At the r2SCAN level, Ag3BiCd2O6 [C2/m] shows a vibrational entropy (50 K) of 58 J/(mol K), a vibrational entropy (100 K) of 134 J/(mol K), a vibrational entropy (200 K) of 258 J/(mol K), a vibrational entropy (298 K) of 353 J/(mol K), a vibrational entropy (600 K) of 542 J/(mol K) and a vibrational entropy (1000 K) of 691 J/(mol K).

According to r2SCAN, EuTaO4 (europium orthotantalate) [P2/c, no. 13] has a vibrational entropy (50 K) of 8.4 J/(mol K), a vibrational entropy (100 K) of 31.8 J/(mol K), a vibrational entropy (200 K) of 81.6 J/(mol K), a vibrational entropy (298 K) of 123.0 J/(mol K), a vibrational entropy (600 K) of 213.0 J/(mol K) and a vibrational entropy (1000 K) of 286.2 J/(mol K).

At the r2SCAN+U level, Ni2Sc2O7 [Fd-3m] shows a vibrational entropy (50 K) of 4 J/(mol K), a vibrational entropy (100 K) of 25 J/(mol K), a vibrational entropy (200 K) of 91 J/(mol K), a vibrational entropy (298 K) of 158 J/(mol K), a vibrational entropy (600 K) of 316 J/(mol K) and a vibrational entropy (1000 K) of 447 J/(mol K).

At the r2SCAN level, α-BBO (barium borate) (BaB2O4) shows a vibrational entropy (50 K) of 15.4 J/(mol K), a vibrational entropy (100 K) of 44.8 J/(mol K), a vibrational entropy (200 K) of 93.8 J/(mol K), a vibrational entropy (298 K) of 131.6 J/(mol K), a vibrational entropy (600 K) of 219.1 J/(mol K) and a vibrational entropy (1000 K) of 297.5 J/(mol K).

According to r2SCAN, CdZn3S4 [P-43m] has a vibrational entropy (50 K) of 29.6 J/(mol K), a vibrational entropy (100 K) of 84.0 J/(mol K), a vibrational entropy (200 K) of 179.2 J/(mol K), a vibrational entropy (298 K) of 248.8 J/(mol K), a vibrational entropy (600 K) of 380.8 J/(mol K) and a vibrational entropy (1000 K) of 481.6 J/(mol K).

According to r2SCAN, GeS2 (germanium(IV) sulfide) [I-42d, no. 122] has a vibrational entropy (50 K) of 9.9 J/(mol K), a vibrational entropy (100 K) of 28.5 J/(mol K), a vibrational entropy (200 K) of 61.2 J/(mol K), a vibrational entropy (298 K) of 85.8 J/(mol K), a vibrational entropy (600 K) of 134.4 J/(mol K) and a vibrational entropy (1000 K) of 171.9 J/(mol K). In experiments on GeS2 (phase not stated), the standard entropy is 87.4 J/(mol K) (298 K).

According to r2SCAN+rVV10, Tl2Hg2PdCl8 (thallium mercury palladium chloride) [C2/m, no. 12] has a vibrational entropy (50 K) of 140 J/(mol K), a vibrational entropy (100 K) of 281 J/(mol K), a vibrational entropy (200 K) of 467 J/(mol K), a vibrational entropy (298 K) of 588 J/(mol K), a vibrational entropy (600 K) of 807 J/(mol K) and a vibrational entropy (1000 K) of 972 J/(mol K).

At the r2SCAN level, ZrSnO4 (zirconium tin oxide) [I-4m2, no. 119] shows a vibrational entropy (50 K) of 6.0 J/(mol K), a vibrational entropy (100 K) of 25.2 J/(mol K), a vibrational entropy (200 K) of 70.8 J/(mol K), a vibrational entropy (298 K) of 111.0 J/(mol K), a vibrational entropy (600 K) of 200.4 J/(mol K) and a vibrational entropy (1000 K) of 273.0 J/(mol K).

At the r2SCAN level, TiNiSi-type LaPtSn [Pnma, no. 62] shows a vibrational entropy (50 K) of 24.6 J/(mol K), a vibrational entropy (100 K) of 61.2 J/(mol K), a vibrational entropy (200 K) of 108.0 J/(mol K), a vibrational entropy (298 K) of 136.8 J/(mol K), a vibrational entropy (600 K) of 188.4 J/(mol K) and a vibrational entropy (1000 K) of 226.5 J/(mol K).

At the r2SCAN level, GaP (gallium(III) phosphide) [P42/mnm, no. 136] shows a vibrational entropy (50 K) of 4.6 J/(mol K), a vibrational entropy (100 K) of 15.4 J/(mol K), a vibrational entropy (200 K) of 36.4 J/(mol K), a vibrational entropy (298 K) of 52.8 J/(mol K), a vibrational entropy (600 K) of 85.2 J/(mol K) and a vibrational entropy (1000 K) of 110.2 J/(mol K). When GaP (F-43m) is measured, the standard entropy is 52.33 J/(mol K) (298 K).

According to r2SCAN+U, AlCrSbO6 [P42nm, no. 102] has a vibrational entropy (50 K) of 2.7 J/(mol K), a vibrational entropy (100 K) of 18.9 J/(mol K), a vibrational entropy (200 K) of 70.2 J/(mol K), a vibrational entropy (298 K) of 123.3 J/(mol K), a vibrational entropy (600 K) of 250.2 J/(mol K) and a vibrational entropy (1000 K) of 358.2 J/(mol K).

According to r2SCAN+U, CoGaAlO4 (cobalt gallium aluminum oxide) [P41, no. 76] has a vibrational entropy (50 K) of 2.8 J/(mol K), a vibrational entropy (100 K) of 16.8 J/(mol K), a vibrational entropy (200 K) of 60.2 J/(mol K), a vibrational entropy (298 K) of 103.6 J/(mol K), a vibrational entropy (600 K) of 205.1 J/(mol K) and a vibrational entropy (1000 K) of 289.1 J/(mol K).

According to r2SCAN, Cu3PSe3S [Cm, no. 8] has a vibrational entropy (50 K) of 36.0 J/(mol K), a vibrational entropy (100 K) of 100.0 J/(mol K), a vibrational entropy (200 K) of 203.2 J/(mol K), a vibrational entropy (298 K) of 274.4 J/(mol K), a vibrational entropy (600 K) of 408.0 J/(mol K) and a vibrational entropy (1000 K) of 508.8 J/(mol K).

At the r2SCAN level, CrB-type calcium monosilicide (CaSi) shows a vibrational entropy (50 K) of 2.6 J/(mol K), a vibrational entropy (100 K) of 13.8 J/(mol K), a vibrational entropy (200 K) of 37.6 J/(mol K), a vibrational entropy (298 K) of 55.0 J/(mol K), a vibrational entropy (600 K) of 88.2 J/(mol K) and a vibrational entropy (1000 K) of 113.2 J/(mol K). In the lab, it shows a standard entropy of 45.2 J/(mol K) (orthorhombic, 298 K).

According to r2SCAN, Cs2K2RuO4 (cesium potassium ruthenium oxide) [C2/m, no. 12] has a vibrational entropy (50 K) of 45.0 J/(mol K), a vibrational entropy (100 K) of 117.0 J/(mol K), a vibrational entropy (200 K) of 224.1 J/(mol K), a vibrational entropy (298 K) of 298.8 J/(mol K), a vibrational entropy (600 K) of 443.7 J/(mol K) and a vibrational entropy (1000 K) of 556.2 J/(mol K).

At the r2SCAN level, intermetallic Sr3Au2 [R-3, no. 148] shows a vibrational entropy (50 K) of 63.0 J/(mol K), a vibrational entropy (100 K) of 132.0 J/(mol K), a vibrational entropy (200 K) of 213.5 J/(mol K), a vibrational entropy (298 K) of 262.5 J/(mol K), a vibrational entropy (600 K) of 349.0 J/(mol K) and a vibrational entropy (1000 K) of 412.5 J/(mol K).

According to r2SCAN, intermetallic Er3Al2 [P42/mnm, no. 136] has a vibrational entropy (50 K) of 31.0 J/(mol K), a vibrational entropy (100 K) of 79.5 J/(mol K), a vibrational entropy (200 K) of 150.0 J/(mol K), a vibrational entropy (298 K) of 196.5 J/(mol K), a vibrational entropy (600 K) of 281.5 J/(mol K) and a vibrational entropy (1000 K) of 344.5 J/(mol K).

According to r2SCAN, BaCaN4 (barium calcium nitride) [C2, no. 5] has a vibrational entropy (50 K) of 12.6 J/(mol K), a vibrational entropy (100 K) of 43.2 J/(mol K), a vibrational entropy (200 K) of 103.2 J/(mol K), a vibrational entropy (298 K) of 148.2 J/(mol K), a vibrational entropy (600 K) of 238.2 J/(mol K) and a vibrational entropy (1000 K) of 309.6 J/(mol K).

According to r2SCAN+U, K6Na2MnW6O24·12H2O [R-3m, no. 166] has a vibrational entropy (50 K) of 128 J/(mol K), a vibrational entropy (100 K) of 405 J/(mol K), a vibrational entropy (200 K) of 922 J/(mol K), a vibrational entropy (298 K) of 1342 J/(mol K), a vibrational entropy (600 K) of 2280 J/(mol K) and a vibrational entropy (1000 K) of 3068 J/(mol K).

According to r2SCAN, PdRhO2 delafossite has a vibrational entropy (50 K) of 6.0 J/(mol K), a vibrational entropy (100 K) of 20.8 J/(mol K), a vibrational entropy (200 K) of 50.8 J/(mol K), a vibrational entropy (298 K) of 76.8 J/(mol K), a vibrational entropy (600 K) of 135.6 J/(mol K) and a vibrational entropy (1000 K) of 183.6 J/(mol K).

According to r2SCAN+rVV10, CrPSeS3 [C2/m, no. 12] has a vibrational entropy (50 K) of 13.8 J/(mol K), a vibrational entropy (100 K) of 45.6 J/(mol K), a vibrational entropy (200 K) of 108.0 J/(mol K), a vibrational entropy (298 K) of 156.0 J/(mol K), a vibrational entropy (600 K) of 252.0 J/(mol K) and a vibrational entropy (1000 K) of 326.4 J/(mol K).

At the r2SCAN+U level, Sc2VO5 (scandium vanadium oxide) [P1, no. 1] shows a vibrational entropy (50 K) of 4.8 J/(mol K), a vibrational entropy (100 K) of 24.0 J/(mol K), a vibrational entropy (200 K) of 80.0 J/(mol K), a vibrational entropy (298 K) of 132.0 J/(mol K), a vibrational entropy (600 K) of 250.4 J/(mol K) and a vibrational entropy (1000 K) of 347.2 J/(mol K).

According to r2SCAN, MgAlON [Pca21, no. 29] has a vibrational entropy (50 K) of 0.8 J/(mol K), a vibrational entropy (100 K) of 6.4 J/(mol K), a vibrational entropy (200 K) of 27.2 J/(mol K), a vibrational entropy (298 K) of 49.6 J/(mol K), a vibrational entropy (600 K) of 104.8 J/(mol K) and a vibrational entropy (1000 K) of 152.0 J/(mol K).

At the r2SCAN level, CaPdAsO6 [P312, no. 149] shows a vibrational entropy (50 K) of 8.1 J/(mol K), a vibrational entropy (100 K) of 35.1 J/(mol K), a vibrational entropy (200 K) of 99.0 J/(mol K), a vibrational entropy (298 K) of 158.4 J/(mol K), a vibrational entropy (600 K) of 289.8 J/(mol K) and a vibrational entropy (1000 K) of 398.7 J/(mol K).